Calculated properties

SCAN run on δ-WN (space group #187) finished: volume of the unit cell (2 atoms) = 20.24 Å³
r²SCAN run on K2NaAgF6 (space group #225) finished: volume of the unit cell (40 atoms) = 612.4 Å³